Calculated properties

According to LAK, BaPb2P2O8 (R3m, no. 160) has a hole conductivity effective mass (directional harmonic mean) of 2.405 m_e.

At the DFT-PBEsol level, Rb2PdH6 (Fm-3m, no. 225) shows a hole conductivity effective mass (directional harmonic mean) of 3.560 m_e, a shear modulus (VRH average) of 7.32 GPa, a Young's modulus (Voigt–Reuss–Hill average) of 18.89 GPa, a C11 of 24.66 GPa and a C12 of 10.19 GPa.

Measurements on unstrained ZnSe (zincblende, F-43m) find a hole mass of 0.6 m_e. At the DFT (LDA) level, ZnSe (P4_2/mnm, no. 136) (-1.5% biaxial strain in the (100) plane) shows a hole conductivity effective mass (directional harmonic mean) of 0.348 m_e.

According to DFT-PBEsol, CoRhAs2S2 (P2_1, no. 4) (remark: doubtful) has a hole conductivity effective mass (directional harmonic mean) of 0.495 m_e.